hafnium-oxygen glass (33.3 at.% Hf and 66.7 at.% O), O vacancy (VO) by HSE06 (remark: this method missed its lab check; a learned potential made the glass; only 3 of 12 sites gave a value) → standard deviation over sites of the vertical charge transition level above the VBM, charge +2 to +1 0.12 eV
potassium sodium hydride K<sub>5</sub>NaH<sub>6</sub> in C2/m by r2SCAN → principal component of the electric field gradient at the sodium site -0.189 ×10²¹ V/m², Na-site field-gradient asymmetry parameter 0.25, Na quadrupolar coupling constant C<sub>Q</sub> (absolute value) 0.474 MHz, highest ν<sub>NQR</sub>(Na) 0.240 MHz
potassium magnesium bismuth chloride KMgBiCl<sub>6</sub> in P312 by r²SCAN+D3(BJ)-ATM → lowest q = 0 optical phonon frequency ν<sub>opt</sub> (minus sign if imaginary) 26.26 cm^-1, ε<sub>∞</sub> (isotropic average) 2.950, orientationally averaged refractive index in the long-wavelength limit 1.718, birefringence (n<sub>e</sub> − n<sub>o</sub>) -0.127
foordite (Nb<sub>2</sub>SnO<sub>6</sub>), -1.2% uniaxial deformation along [100] by r2SCAN (remark: without LO-TO splitting) → top zone-centre optical mode 894 cm^-1
tin vanadium oxide SnV<sub>4</sub>O<sub>12</sub> in C2, holes by r²SCAN with spin–orbit coupling (remark: The holes are so heavy that they may hop rather than move in bands, which the calculation assumes) → Seebeck coefficient (1e+18 cm⁻³ doping, 600 K) 789 μV/K, Seebeck coefficient (1e+19 cm⁻³ doping, 600 K) 590 μV/K, Seebeck coefficient (1e+20 cm⁻³ doping, 600 K) 392 μV/K, Seebeck coefficient (1e+21 cm⁻³ doping, 600 K) 194 μV/K
barium tungsten nitride Ba<sub>3</sub>W<sub>2</sub>N<sub>6</sub> in I4/mmm by PBEsol → electronic density of states near the Fermi level (within about 0.4 eV) 0.141 states/eV per atom
radium strontium oxide RaSr<sub>5</sub>O<sub>6</sub> in C2/m by r2SCAN → convex hull distance ΔE<sub>hull</sub> 33 meV per atom, atomization energy per atom 5.16 eV per atom, mass density 5.78 g/cm3, DFT+SOC formation energy -2.869 eV per atom
Se<sub>0.55</sub>Sb<sub>0.45</sub> glass by r²SCAN with HSE06's shift (remark: a learned potential made the glass) → n(1550 nm) 3.527
Fr2(O2)F6 in P1 by r2SCAN → average QTAIM charge of Fr 0.96 e, average QTAIM charge of O 0.27 e, average QTAIM charge of F -0.41 e
strontium lanthanum silver silicide SrLaAg<sub>2</sub>Si<sub>2</sub> in P-3m1, at the lattice parameters of SrLaAg<sub>2</sub>Ge<sub>2</sub> by LDA → calculated band gap 0.00 eV
AcO<sub>2</sub>H<sub>2</sub>I in P2<sub>1</sub>/m by HSE06 → calculated band gap 4.75 eV
Sn<sub>2</sub>AuSiAs<sub>3</sub> in Pbam by r²SCAN+rVV10 → total magnetic moment per atom 0.00 μB per atom
CuLaCaTeS<sub>2</sub> in Cmcm by r²SCAN+rVV10 → principal component of the electric field gradient at the calcium site -1.84 ×10²¹ V/m², Ca-site field-gradient asymmetry parameter 0.17, Ca quadrupolar coupling constant C<sub>Q</sub> (absolute value) 1.82 MHz, highest ν<sub>NQR</sub>(Ca) 0.388 MHz, principal component of the electric field gradient at the lanthanum site 7.53 ×10²¹ V/m², La-site field-gradient asymmetry parameter 0.20
CaNi2O4 in I41/amd by HSE06 → largest magnitude of the magnetisation integrated over one Ni-centred atomic sphere 0.92 μB
HgCu<sub>2</sub>GeTe<sub>3</sub>S in Cm by r²SCAN+rVV10 (remark: without LO-TO splitting) → top zone-centre optical mode 321 cm^-1
Ta2VPt in P42/mmc by r2SCAN → Ta-5d N(E<sub>F</sub>) per eV per Ta atom 0.61, V-3d N(E<sub>F</sub>) per eV per V atom 1.02, Pt-5d N(E<sub>F</sub>) per eV per Pt atom 0.28
intermetallic Mg<sub>6</sub>Pt<sub>2</sub>In in Immm by r2SCAN → 5d-projected electron count per Pt site in the occupied bands 9.5, occupied Pt 5d band center relative to the Fermi level -3.47 eV, 5s-projected electron count per In site in the occupied bands 1.6, occupied In 5s band center relative to the Fermi level -6.03 eV, 5p-projected electron count per In site in the occupied bands 3.5, occupied In 5p band center relative to the Fermi level -2.70 eV
lanthanum cobalt oxide LaCo<sub>3</sub>O<sub>6</sub> in C2/m, T = 300 K by r²SCAN+U → median phonon group velocity (heat-carrying modes, κ<sub>max</sub> direction) 3.5 km/s, median lifetime of the phonons responsible for heat conduction along the easiest heat-flow direction 7.4 ps
α-Sn<sub>2</sub>P<sub>2</sub>O<sub>7</sub>, holes by HSE06 with spin–orbit coupling → Seebeck coefficient (1e+18 cm⁻³ doping, 600 K) 729 μV/K, Seebeck coefficient (1e+19 cm⁻³ doping, 600 K) 531 μV/K, Seebeck coefficient (1e+20 cm⁻³ doping, 600 K) 334 μV/K, Seebeck coefficient (1e+21 cm⁻³ doping, 600 K) 150 μV/K
ZnRbBP<sub>2</sub>O<sub>8</sub> in P-1, electrons by HSE06 with spin–orbit coupling → Seebeck coefficient (1e+18 cm⁻³ doping, 600 K) -506 μV/K, Seebeck coefficient (1e+19 cm⁻³ doping, 600 K) -310 μV/K, Seebeck coefficient (1e+20 cm⁻³ doping, 600 K) -133 μV/K
Sr2ScSbO6 in C2/m by r²SCAN shifted to the HSE06 gap → RI at 589 nm (along b) 1.92, RI (589 nm, ⊥ bc plane) 1.92, refractive index at 589 nm for light polarized along c 1.94
monoclinic ZrO<sub>2</sub> in P2<sub>1</sub>/c, N–N complex (NO–NO) by PBE0 → charge-state transition level (+4/+3) referenced to the VBM 1.94 eV, charge-state transition level (+3/+2) referenced to the VBM 2.66 eV, charge-state transition level (+2/+1) referenced to the VBM 2.97 eV, charge-state transition level (+1/-2) referenced to the VBM 3.05 eV
Sc<sub>2</sub>C<sub>3</sub>N<sub>6</sub> in R-3c, N vacancy (VN) by HSE06 → charge-state transition level (+1/0) referenced to the VBM 3.78 eV, charge-state transition level (+1/0) under the CBM 0.89 eV, charge-state transition level (0/-2) referenced to the VBM 4.09 eV, charge-state transition level (0/-2) under the CBM 0.58 eV
rubidium cadmium oxide Rb<sub>2</sub>CdO<sub>2</sub> in Pbcn, (010) surface plane, 9.5 Å thick film by r2SCAN → surface ionisation energy 3.05 eV